We ran r2SCAN+U on Ca2TaVO6 (No. 14) and found that its E_hull is 0.0 meV per atom, its crystal density is 5.81 g cm⁻³ and its ΔEf with SOC is -3.240 eV/atom. When Mo2P4O15 (No. 14) is calculated with r2SCAN+U, the E_hull is 0.0 meV per atom and the crystal density is 3.13 g cm⁻³.